DFT results

trigonal BaPbRu2O6 (P3m1, No. 156) by r2SCAN => density of states within about 0.4 eV of the Fermi level 0.572 states/eV per atom
monoclinic VMo3B4 (Pm, No. 6) by optB88-vdW => density of states within about 0.4 eV of the Fermi level 0.521 states/eV per atom
La2Pt4Al3Si (P-4m2), neutral La vacancy, 30-atom cell by HSE06 => density of states within about 0.4 eV of the Fermi level 0.469 states/eV per atom
monoclinic Ti5Ta5W2 (C2/m, No. 12), Nb substitutional on Ta (Nb_Ta) (site 1 of 3), on 1 of 15 sublattice sites by vdW-DF3-opt2 => density of states within about 0.4 eV of the Fermi level 1.375 states/eV per atom